Simulation summary

| Compound | Symmetry | Theory | Result |
|---|---|---|---|
| barium niobium oxide (Ba₂Nb₅O₉) | P4/mmm, No. 123 | DFT-r2SCAN | unit cell volume (Z = 1) 213.9 Å³ |
| Li4Ba2SrCaP4 | C2/m | DFT-PBEsol | volume of the conventional unit cell (24 atoms) 538.1 Å³ |